Computed values

formula & space group & case & theory & result \\
\hline
La4CuN2 & Cmcm & - & r2SCAN & saturation magnetisation μ_0M_s 0.068 T; spin polarization at E$_F$ 18 % \\
rhombohedral GaTe & R$\bar{3}$m, no. 166 & sheet, 3 layers & r2SCAN+D3(BJ) & cleaving energy 0.3 J m-2 \\
tetragonal La$_2$YRh$_4$As$_3$ & P$\bar{4}$m2, no. 115 & - & r2SCAN & imaginary part of the dielectric constant due to interband transitions at 3 eV 16; imaginary part of the dielectric constant due to interband transitions at 5 eV 8.1 \\
orthorhombic YAg$_6$Al$_6$ & Immm, no. 71 & - & r2SCAN & volume 17 A^3/atom \\